Formula, Symmetry, Functional, Result
NbTiSi, I4/mmm, HSE06 hybrid DFT, unit cell volume 187.1 Å³; number of formula units Z 4
Rh4Co5, I4/mmm, r2SCAN meta-GGA, volume of the unit cell 225.8 Å³; number of atoms in the cell 18; volume per atom 12.54 Å³